First-principles data

Q: What does r²SCAN give for Hg₃S₂F₂ (I2₁3, no. 199)?
A: The shear modulus G is 10.3 GPa, the Young's modulus is 28.4 GPa, the Poisson ratio (ν) is 0.38, the D_calc is 8.53 g/cc, the B is 39.5 GPa and the universal anisotropy is 3.7.
In the lab, it shows a density of 8.64 g/cm³ (powder, pycnometry).

Q: What does r²SCAN give for ZrCo3Si2 (P6/mmm)?
A: The shear modulus G is 144 GPa, the Young's modulus is 355 GPa, the Poisson ratio (ν) is 0.23, the D_calc is 7.14 g/cc, the B is 218 GPa and the universal anisotropy is 0.05.

Task: estimate the r²SCAN result for CaMg2Ga4 (C2/c).
Answer: shear modulus G 30.0 GPa, Young's modulus 75.8 GPa, Poisson ratio (ν) 0.26, D_calc 4.20 g/cc, B 52.2 GPa and universal anisotropy 0.31

Task: estimate the r²SCAN result for Sr4Tc5O15 (P4/m).
Answer: shear modulus G 92 GPa and Young's modulus 238 GPa

Task: estimate the r²SCAN result for La3YSc4O12 (Pm).
Answer: shear modulus G 85.7 GPa, Young's modulus 220 GPa, Poisson ratio (ν) 0.28, D_calc 5.57 g/cc, B 169 GPa and universal anisotropy 0.05

Q: What does r²SCAN+rVV10 give for imiterite (Ag₂HgS₂) (P2₁/c, no. 14)?
A: The shear modulus G is 14 GPa and the Young's modulus is 41 GPa.

Q: What does r²SCAN give for Ti₇S₁₂ (P1̄, no. 2)?
A: The shear modulus G is 45.0 GPa, the Young's modulus is 109 GPa, the Poisson ratio (ν) is 0.21, the D_calc is 3.39 g/cc, the B is 61.2 GPa and the universal anisotropy is 0.54.

Q: What does r²SCAN+rVV10 give for Y2PTe (R-3m)?
A: The shear modulus G is 51.6 GPa, the Young's modulus is 127 GPa, the Poisson ratio (ν) is 0.23, the D_calc is 5.44 g/cc, the B is 78.8 GPa and the universal anisotropy is 0.79.

Q: What does r²SCAN give for BaPtGeO₆ (P312, no. 149)?
A: The shear modulus G is 39.8 GPa, the Young's modulus is 106 GPa, the Poisson ratio (ν) is 0.33, the D_calc is 6.30 g/cc, the B is 94.7 GPa and the universal anisotropy is 1.4.

Q: What does r²SCAN+rVV10 give for In4SnS8 (R3m)?
A: The shear modulus G is 23 GPa and the Young's modulus is 61 GPa.

Q: What does r²SCAN+rVV10 give for AlSiTe (R-3m)?
A: The shear modulus G is 22.5 GPa, the Young's modulus is 55.4 GPa, the Poisson ratio (ν) is 0.23, the D_calc is 3.73 g/cc, the B is 30.0 GPa and the universal anisotropy is 2.1.

Q: What does r²SCAN give for SrNiRh (Imma, no. 74)?
A: The shear modulus G is 41.7 GPa, the Young's modulus is 109 GPa, the Poisson ratio (ν) is 0.31, the D_calc is 7.76 g/cc, the B is 97.5 GPa and the universal anisotropy is 0.11.

Q: What does r²SCAN give for LaYRh₂Ga₂ (P3̄m1, no. 164)?
A: The shear modulus G is 16.3 GPa, the Young's modulus is 46.2 GPa, the Poisson ratio (ν) is 0.42, the D_calc is 7.57 g/cc, the B is 91.1 GPa and the universal anisotropy is 2.0.

Q: What does r²SCAN+rVV10 give for MgMnTe2 (P-4m2)?
A: The shear modulus G is 12 GPa and the Young's modulus is 34 GPa.

Task: estimate the r²SCAN result for low-temperature phase MnBi (P63/mmc).
Answer: shear modulus G 26.1 GPa, Young's modulus 66.5 GPa, Poisson ratio (ν) 0.28, D_calc 9.01 g/cc, B 47.8 GPa and universal anisotropy 0.68
In experiments on MnBi (P63/mmc), the density is 9040 kg/m³ (NiAs type).

Task: estimate the r²SCAN result for TiRhIrCu (Pmmm, no. 47).
Answer: shear modulus G 103 GPa, Young's modulus 270 GPa, Poisson ratio (ν) 0.31, D_calc 12.4 g/cc, B 240 GPa and universal anisotropy 0.79

Q: What does r²SCAN give for Nb₄SnC₂As (P6̄m2, no. 187)?
A: The shear modulus G is 93.6 GPa, the Young's modulus is 241 GPa, the Poisson ratio (ν) is 0.29, the D_calc is 8.07 g/cc, the B is 185 GPa and the universal anisotropy is 0.54.

Q: What does r²SCAN give for Ca₃AgIn₂ (Cmmm, no. 65)?
A: The shear modulus G is 14.7 GPa, the Young's modulus is 39.2 GPa, the Poisson ratio (ν) is 0.33, the D_calc is 4.66 g/cc, the B is 38.9 GPa and the universal anisotropy is 12.

Q: What does r²SCAN give for BiInS₂ (R3̄m, no. 166)?
A: The shear modulus G is 22 GPa and the Young's modulus is 55 GPa.

Q: What does r²SCAN+rVV10 give for C10H26IKN2O6 (P-1)?
A: The shear modulus G is 6.8 GPa, the Young's modulus is 17.8 GPa, the Poisson ratio (ν) is 0.31, the D_calc is 1.75 g/cc, the B is 14.1 GPa and the universal anisotropy is 1.2.

Task: estimate the r²SCAN result for Sc₂CuZn (Fm3̄m, no. 225).
Answer: shear modulus G 46.9 GPa, Young's modulus 120 GPa, Poisson ratio (ν) 0.28, D_calc 5.12 g/cc, B 88.9 GPa and universal anisotropy 0.68

Task: estimate the r²SCAN result for Fe₅SiB₂ (I4/mcm, no. 140).
Answer: shear modulus G 127 GPa and Young's modulus 316 GPa

Task: estimate the r²SCAN result for Sr4Sb6O19 (I23).
Answer: shear modulus G 49.9 GPa, Young's modulus 127 GPa, Poisson ratio (ν) 0.27, D_calc 5.57 g/cc, B 93.9 GPa and universal anisotropy 1.1

Task: estimate the r²SCAN result for LaTmS₃ (P2₁/m, no. 11).
Answer: shear modulus G 38.7 GPa, Young's modulus 100 GPa, Poisson ratio (ν) 0.29, D_calc 5.74 g/cc, B 80.0 GPa and universal anisotropy 0.18

Task: estimate the r²SCAN result for Pd₈Al₂₁ (I4₁/a, no. 88).
Answer: shear modulus G 58.8 GPa, Young's modulus 153 GPa, Poisson ratio (ν) 0.30, D_calc 5.23 g/cc, B 125 GPa and universal anisotropy 0.03

Q: What does r²SCAN give for GaZr₂TaO₈ (P1̄, no. 2)?
A: The shear modulus G is 88 GPa and the Young's modulus is 231 GPa.

Task: estimate the r²SCAN result for Ti₇TaC₈ (Fm3̄m, no. 225).
Answer: shear modulus G 206 GPa, Young's modulus 494 GPa, Poisson ratio (ν) 0.20, D_calc 6.19 g/cc, B 273 GPa and universal anisotropy 0.00

Task: estimate the r²SCAN result for GaSiO₃ (P3̄1m, no. 162).
Answer: shear modulus G 80 GPa and Young's modulus 205 GPa

Task: estimate the r²SCAN result for Ta₆MoFe (I4/mmm, no. 139).
Answer: shear modulus G 82.1 GPa, Young's modulus 217 GPa, Poisson ratio (ν) 0.32, D_calc 15.3 g/cc, B 207 GPa and universal anisotropy 0.05

Task: estimate the r²SCAN result for ZnSc2(SeO3)4 (Pc).
Answer: shear modulus G 22.2 GPa, Young's modulus 56.3 GPa, Poisson ratio (ν) 0.27, D_calc 3.81 g/cc, B 39.8 GPa and universal anisotropy 0.37

Task: estimate the r²SCAN+rVV10 result for LaPtSb (P6₃mc, no. 186).
Answer: shear modulus G 37.0 GPa, Young's modulus 98.6 GPa, Poisson ratio (ν) 0.33, D_calc 10 g/cc, B 89.7 GPa and universal anisotropy 0.44

Task: estimate the r²SCAN result for PrZn₅ (P6/mmm, no. 191).
Answer: shear modulus G 42.6 GPa, Young's modulus 110 GPa, Poisson ratio (ν) 0.29, D_calc 7.43 g/cc, B 85.6 GPa and universal anisotropy 1.0